Simulation summary

Compound, Symmetry, Case, Functional, Density of states N(E) averaged over approximately EF ± 0.2 eV [states/eV per atom]
CuLaO3, R-3c, "ε_[0001] = -2.4%, uniaxial", LDA, 0.271